1. Rb2PbPdBr6 (Fm-3m, No. 225): r2SCAN+rVV10 calculated least direct gap 0.42 eV, calculated band gap with spin-orbit coupling 0.28 eV
2. LaMg4Ir (Pmma, No. 51): DFT-r2SCAN mean Bader basin volume (La) 28.8 Å³, mean Bader basin volume (Mg) 14.0 Å³, mean Bader basin volume (Ir) 55.1 Å³
3. InGa2As3 (Cc): r2SCAN+rVV10 and r2SCAN elastic constant (C44) 35.6 GPa, elastic constant (C55) 34.9 GPa, elastic constant (C66) 43.5 GPa, elastic constant (C15) 11.9 GPa, elastic constant (C25) -11.5 GPa, elastic constant (C35) 0.2 GPa
4. In2AlN2As (100) (Imm2, No. 44), 5.5 Å thick film: r2SCAN+SOC surface energy 1.09 J/m²
5. WAlO4 (Cmmm), +0.75% uniaxial strain along [010]: DFT-HSE06 calculated band gap 0.00 eV
6. Sr4SbAsN (Cmcm, No. 63): r2SCAN+rVV10 field gradient Vzz (Sb) -2.13 ×10²¹ V/m², field gradient's asymmetry (Sb) 0.35, quadrupole coupling size (Sb) 27.9 MHz, highest NQR line (Sb) 8.18 MHz, field gradient Vzz (As) -1.97 ×10²¹ V/m², field gradient's asymmetry (As) 0.22
7. La2Au4CuGa3 (P-4m2, No. 115): DFT-r2SCAN energy of formation -0.68 eV per atom
8. BaAgIn2Ga (I4mm, No. 107): DFT-r2SCAN wavelength (dip in reflectance) 490 nm, reflectance (dip in reflectance) 54 %
9. La3ScS6 (R-3, No. 148): r2SCAN+rVV10 lattice thermal conductivity along a at 300 K by the Boltzmann equation in r2SCAN 3.04 W/(m K), lattice thermal conductivity along b at 300 K by the Boltzmann equation in r2SCAN 3.04 W/(m K), lattice thermal conductivity along c at 300 K by the Boltzmann equation in r2SCAN 2.12 W/(m K), free path beyond which half of the heat is carried at 300 K by the Boltzmann equation in r2SCAN 73.9 nm, mean lattice thermal conductivity with one isotope of each element at 300 K by the Boltzmann equation in r2SCAN 2.74 W/(m K), share of the heat-carrying phonons' scattering that is by four-phonon collisions at 300 K by the Boltzmann equation in r2SCAN 4.8 %
10. Sr4N2IBr (R-3m): r2SCAN+rVV10 shifted to the HSE06 gap refractive index at long wavelengths 2.16, electronic permittivity 4.68, refractive index at 589 nm 2.29, birefringence at long wavelengths 0.041, birefringence at 589 nm 0.048, Abbe number 11
11. ScCu3Ga2 (P63/mmc, No. 194): DFT-r2SCAN shear modulus 55.0 GPa, Young's modulus 143 GPa, Poisson ratio 0.30, density 7.20 g/cm³, hydrostatic bulk modulus 117 GPa, universal anisotropy index 0.08
12. Sr2PtAuGa4 (Amm2, No. 38): DFT-r2SCAN colour CIELAB (L*) 76, colour CIELAB (a*) 5, colour CIELAB (b*) 5, colour CIELAB (C*) 7
13. HfP2 (I4/mcm, No. 140): DFT-r2SCAN interband ε2 (0.5 eV) 0.37, interband ε2 (0.75 eV) 1.6, interband ε2 (1 eV) 6.0, interband ε2 (1.25 eV) 9.2, interband ε2 (1.5 eV) 9.5, interband ε2 (2 eV) 8.8
14. Cd5(SH)S4Cl (Pmn21, No. 31): r2SCAN+rVV10 volume 23.9 Å³ per atom
15. Sr2MgMoO6 (P-1, No. 2): WC (remark: doubtful: it includes the strain energy of another functional's geometry) energy of formation -2.73 eV per atom
16. In4SnS4 (Pa-3): HSEsol (remark: without LO-TO splitting) top optical phonon 332 cm⁻¹